Calculated properties

monoclinic Y2Ni2In3 (C2/m, no. 12) by r2SCAN meta-GGA → elastic constant (C11) 117 GPa, elastic constant (C12) 72.7 GPa, elastic constant (C13) 66.3 GPa, elastic constant (C22) 122 GPa, elastic constant (C23) 77.3 GPa, elastic constant (C33) 128 GPa
AgScSbS4 (Imma) by r2SCAN meta-GGA → elastic constant (C11) 96.7 GPa, elastic constant (C12) 42.0 GPa, elastic constant (C13) 54.0 GPa, elastic constant (C22) 98.5 GPa, elastic constant (C23) 66.2 GPa, elastic constant (C33) 92.7 GPa
triclinic K4SnSb2F14 (P-1, no. 2) by r2SCAN meta-GGA → elastic constant (C44) 14.5 GPa, elastic constant (C55) 10.4 GPa, elastic constant (C66) 14.7 GPa, elastic constant (C14) -0.2 GPa, elastic constant (C15) 0.5 GPa, elastic constant (C16) -3.9 GPa
tetragonal MgRu2Si2 (I4/mmm, no. 139) by r2SCAN meta-GGA → elastic constant (C11) 252 GPa, elastic constant (C12) 140 GPa, elastic constant (C13) 106 GPa, elastic constant (C33) 230 GPa, elastic constant (C44) 36.0 GPa, elastic constant (C66) 111 GPa
rhombohedral Ni2FeSnO6 (R3, no. 146) by r2SCAN+U → elastic constant (C11) 308 GPa, elastic constant (C12) 165 GPa, elastic constant (C13) 134 GPa, elastic constant (C33) 277 GPa, elastic constant (C44) 70.7 GPa, elastic constant (C14) -1.9 GPa
monoclinic La3Pd4Al7 (C2/m, no. 12) by r2SCAN meta-GGA → elastic constant (C44) 51.5 GPa, elastic constant (C55) 26.8 GPa, elastic constant (C66) 30.2 GPa, elastic constant (C15) -3.4 GPa, elastic constant (C25) -6.1 GPa, elastic constant (C35) 5.2 GPa
monoclinic TlCu3Se2 (C2/m, no. 12) by r2SCAN meta-GGA → elastic constant (C44) 12.1 GPa, elastic constant (C55) 16.8 GPa, elastic constant (C66) 14.6 GPa, elastic constant (C15) -5.4 GPa, elastic constant (C25) 2.8 GPa, elastic constant (C35) 0.7 GPa
hexagonal Nd2Co12P7 (P-6, no. 174) by r2SCAN meta-GGA → elastic constant (C11) 343 GPa, elastic constant (C12) 134 GPa, elastic constant (C13) 117 GPa, elastic constant (C33) 302 GPa, elastic constant (C44) 108 GPa
C18H22Br4Hg2S2 (P-1) by r2SCAN+rVV10 → elastic constant (C45) 1.2 GPa, elastic constant (C46) -0.9 GPa, elastic constant (C56) 4.4 GPa
hexagonal Ti4SbN2S (P-6m2, no. 187) by r2SCAN meta-GGA → elastic constant (C11) 274 GPa, elastic constant (C12) 137 GPa, elastic constant (C13) 109 GPa, elastic constant (C33) 291 GPa, elastic constant (C44) 115 GPa
orthorhombic Ba2MgAgZn2 (Ibam, no. 72) by r2SCAN meta-GGA → elastic constant (C11) 32.8 GPa, elastic constant (C12) 20.1 GPa, elastic constant (C13) 23.8 GPa, elastic constant (C22) 29.4 GPa, elastic constant (C23) 18.5 GPa, elastic constant (C33) 31.4 GPa
La2Pd4Zn3Ge (P-4m2) by r2SCAN meta-GGA (remark: elastically unstable) → elastic constant (C11) 147 GPa, elastic constant (C12) 57.0 GPa, elastic constant (C13) 97.9 GPa, elastic constant (C33) 135 GPa, elastic constant (C44) 14.2 GPa, elastic constant (C66) -6.3 GPa